* ordered Mg0.75Hg0.25Se (Pmn21, No. 31): r²SCAN+rVV10 theoretical band gap 2.10 eV
* Fe3Pt2Pd3 (P-4m2, No. 115), +4.5% biaxial strain in the (001) plane: MACE-MPA-0 (machine-learned potential) energy relative to the unstrained cell 32.51 meV/atom, mean in-plane stress, positive in tension 6.978 GPa
* Bi2W2O9 (Pbcn, No. 60), O_{i} defect: r²SCAN with HSE06 band edges (remark: further charges may be stable) zero phonon line (hole capture at charge -2) 2.02 eV, relaxation energy (hole capture at charge -2) 1.13 eV, mean phonon energy (hole capture at charge -2) 47 meV, lower bound on the Huang Rhys factor (hole capture at charge -2) 24.3, classical barrier to nonradiative capture (hole capture at charge -2) 0.17 eV, emission peak if radiative (hole capture at charge -2) 0.88 eV
* Eu2Co4GeSi3 (P4mm): r2SCAN energy of formation -0.54 eV per atom
* Eu2TmTaO6 (C2/m, No. 12): r2SCAN (remark: 4f levels left out) energy above hull 10 meV/atom, density 9.09 g/cm³, net moment without the 4f moments of Tm 14 μB per formula unit
* Mg5SiP2 (C2, No. 5): r²SCAN+rVV10 energy of formation -0.55 eV per atom
* Li2Cu2CrTe4 (C2/m): PBEsol density of states within about 0.2 eV of the Fermi level 0.337 states/eV per atom, spin polarisation near the Fermi level 22.42 %, largest spin moment on one atom 3.008 μB
* Ba7Hf(BO3)6 (R-3, No. 148): HSE06 theoretical least direct gap 6.06 eV, theoretical band gap with spin-orbit coupling 6.00 eV
* fluorite-type PtSn2 (Fm-3m): LDA+SOC density of states within about 0.4 eV of the Fermi level 0.400 states/eV per atom
* Ge(SeO3)2 (P21/c, No. 14), at 300 K: r2SCAN frequency below which heat is carried (50%) 53 cm-1, frequency below which heat is carried (90%) 136 cm-1
* Rh3Zn2Si2 (R-3m, No. 166): r2SCAN reflectance (450 nm) 49 %, reflectance (550 nm) 57 %, reflectance (633 nm) 50 %, reflectance (650 nm) 51 %
* Ba6As2PCl3 (C2/m, No. 12): HSE06 theoretical band gap 1.72 eV
* ordered Ba0.25Sr0.25Ca0.5 (Cmcm, No. 63): r2SCAN elastic constant (C11) 24.3 GPa, elastic constant (C12) 12.6 GPa, elastic constant (C13) 3.2 GPa, elastic constant (C22) 23.9 GPa, elastic constant (C23) 4.5 GPa, elastic constant (C33) 29.2 GPa
* CaRh2IrGa4 (R-3m, No. 166): r2SCAN mean Bader basin volume (Ca) 14.6 Å³, mean Bader basin volume (Rh) 20.5 Å³, mean Bader basin volume (Ir) 18.2 Å³, mean Bader basin volume (Ga) 15.4 Å³
* CdAs2 (I4122): optB86b-vdW volume 25.2 Å³ per atom
* VMnFeAl (F-43m), (110) surface, 8.0 Å film: PBEsol (remark: doubtful) density of states within about 0.2 eV of the Fermi level 0.883 states/eV per atom, spin polarisation near the Fermi level -32.87 %, largest spin moment on one atom 2.543 μB
* GaMoO3 (R3m): r²SCAN+U net moment 0.00 μB per atom
* SrNi2Si2N (I4/mmm, No. 139): PBEsol lowest optical phonon at the zone centre (negative if imaginary) 132.7 cm⁻¹
* Co4NiIr5 (P2/c, No. 13), (001) facet: r2SCAN surface energy 2.54 J/m²
* RuGaCl6 (R-3, No. 148), +1.5% biaxial strain in the (0001) plane: r2SCAN largest spin moment on one atom 0.759 μB, energy relative to the unstrained cell 1.915 meV/atom, mean in-plane stress, positive in tension 0.956 GPa
* Zr7In3N2 (Cmmm, No. 65): r2SCAN energy of formation -0.88 eV per atom
* ordered CaIn0.5Ga0.5N (P4mm, No. 99): r2SCAN energy of formation -0.77 eV per atom
* LiNbO3-type MgTiO3, Al_{Ti} defect: r²SCAN with HSE06 band edges (remark: further charges may be stable) zero phonon line (electron capture at charge 0) 3.79 eV, relaxation energy (electron capture at charge 0) 1.27 eV, mean phonon energy (electron capture at charge 0) 60 meV, lower bound on the Huang Rhys factor (electron capture at charge 0) 21.0, classical barrier to nonradiative capture (electron capture at charge 0) 1.26 eV, emission peak if radiative (electron capture at charge 0) 2.53 eV
* double perovskite LiBa2ReO6, mobile electrons: r²SCAN with spin–orbit coupling Seebeck coefficient at 600 K (doping 1e+18 per cm³) -698 μV/K, Seebeck coefficient at 600 K (doping 1e+19 per cm³) -500 μV/K, Seebeck coefficient at 600 K (doping 1e+20 per cm³) -304 μV/K, Seebeck coefficient at 600 K (doping 1e+21 per cm³) -125 μV/K